Simulation summary

Task: estimate the r²SCAN result for silver tantalum tungsten oxide (AgTaWO6) (R3).
Answer: hole Fröhlich parameter αh 3.59, polaronic binding energy of a hole 294 meV and averaged LO-phonon energy ELO 78 meV

Q: What does r²SCAN give for ScRhTe (F-43m)?
A: The hole Fröhlich parameter αh is 0.212, the polaronic binding energy of a hole is 6.1 meV, the polaron effective mass mp* (holes) is 0.32 m₀ and the averaged LO-phonon energy ELO is 29 meV.

Q: What does r²SCAN give for Bi2W3O10(TeO3)2 (C2/c)?
A: The hole Fröhlich parameter αh is 7.02 and the averaged LO-phonon energy ELO is 54 meV.

Q: What does r²SCAN give for marcasite iron disulphide (Pnnm)?
A: The hole Fröhlich parameter αh is 0.180, the polaronic binding energy of a hole is 9.6 meV, the polaron effective mass mp* (holes) is 0.86 m₀ and the averaged LO-phonon energy ELO is 53 meV.